compound, space group, theory, remark, result
CsRbCdPb, Ama2, PBEsol, -, unit cell volume 696.0 Å³; number of formula units Z 4
Mg3SeO6, #148, r²SCAN, -, unit cell volume (hexagonal axes) 610.8 Å³; number of atoms in the cell 60
V5As3, I4/mcm, r²SCAN, -, unit cell volume 443.8 Å³; number of formula units Z 4
Mn2Fe7Co8B2, #65, PBE, -, unit cell volume (38 atoms) 411.5 Å³; volume per atom 10.83 Å³
double perovskite barium indium niobate, -, r²SCAN, -, unit cell volume (Z = 4) 573.2 Å³
β-SrGeP2O8, -, vdW-DF2, -, unit cell volume (24 atoms) 312.1 Å³
MgAgAs-type ErPdSb, -, r2SCAN+rVV10, -, unit cell volume (Z = 4) 273.4 Å³; volume per atom 22.78 Å³
BaInSnH, P3m1, r²SCAN, -, unit cell volume 107.4 Å³; number of atoms in the cell 4
SrMnSb2, #62, r2SCAN+rVV10, -, unit cell volume (Z = 4) 447.7 Å³
Hf6Al2CN, C2/m, r²SCAN, -, unit cell volume 339.0 Å³; number of atoms in the cell 20
Mn2VF6, #136, PBE, -, unit cell volume (Z = 2) 238.0 Å³
MnVF5, #15, r2SCAN+U, -, unit cell volume 366.0 Å³; number of atoms in the cell 28
Ba2AlO4, #139, r2SCAN+SOC, -, unit cell volume 204.8 Å³; number of atoms in the cell 14; volume per atom 14.63 Å³
HfCoNiSi2, #119, r²SCAN, -, unit cell volume (10 atoms) 131.6 Å³; volume per atom 13.16 Å³
PdCu7, Fm-3m, EAM (force field), -, unit cell volume (32 atoms) 392.1 Å³
Ca3Mg4, I4/mmm, PBEsol, -, unit cell volume 412.0 Å³; number of formula units Z 2; volume per atom 29.43 Å³
RhPt5, #12, r²SCAN, -, unit cell volume (Z = 2) 181.4 Å³
KMnO2, #122, r2SCAN+U, -, unit cell volume 233.4 Å³; number of atoms in the cell 16
Zr4Mn3Fe3Co2, R-3m, r²SCAN, -, "unit cell volume (hexagonal axes, Z = 3) 548.6 Å³"
C10H12As2Cl4O2S2, P21/c, r2SCAN+rVV10, -, unit cell volume 825.6 Å³; number of atoms in the cell 64
Sn3Si5, R3m, PBE, -, "unit cell volume (hexagonal axes, 24 atoms) 623.5 Å³; volume per atom 25.98 Å³"
Tutton salt Rb2Cu(SO4)2·6H2O, -, r2SCAN+U+rVV10, -, unit cell volume 659.1 Å³; number of atoms in the cell 62; volume per atom 10.63 Å³
BaLa3As3S, #132, r²SCAN, -, unit cell volume 977.6 Å³; number of atoms in the cell 32
B4As3P, #215, GFN1-xTB (tight binding), -, unit cell volume 102.4 Å³; number of atoms in the cell 8; volume per atom 12.80 Å³
YInSb2S8, #12, LDA, -, unit cell volume 528.0 Å³; number of atoms in the cell 24
Ba2CdAs2, Ibam, r²SCAN, -, unit cell volume (20 atoms) 657.6 Å³
CsTlTi4V6O24, #4, r2SCAN+U, -, unit cell volume (Z = 2) 1113 Å³
Ba2Ti11O24, #1, r²SCAN, -, unit cell volume (Z = 1) 449.9 Å³
CuRhF6, #147, SevenNet-l3i5 (machine-learned potential), -, unit cell volume 301.1 Å³; number of formula units Z 3
FePd2Cu, #123, EAM (force field), doubtful: it relaxed to a cell whose proportions differ from the given one's by over 8%, unit cell volume 53.62 Å³; number of atoms in the cell 4
Eu2CuAsF2, R3m, r²SCAN, -, unit cell volume (hexagonal axes) 338.9 Å³; number of atoms in the cell 18
Ba8SbAs3H4, #107, PET-MAD-S 1.6 (machine-learned potential), -, unit cell volume 950.2 Å³; number of atoms in the cell 32; volume per atom 29.69 Å³